Ag2Te (P4212) by r2SCAN+rVV10 -> calculated band gap 0.00 eV [measured: Ag2Te (P21/c): band gap = 0.06 eV (bulk)]